We ran r2SCAN on trigonal Ge2K2O7Pb2 in P-3 and found that its bulk modulus B0 is 44 GPa.
We ran PBEsol on trigonal intermetallic LaMg2Bi2 in P-3m1 and found that its bulk modulus B0 is 45 GPa.
When CaYAu2Ga4 in Amm2 is calculated with r2SCAN, the bulk modulus B0 is 89 GPa.
We ran PBEsol on Mg6AlSn in P4/mmm and found that its bulk modulus B0 is 47 GPa.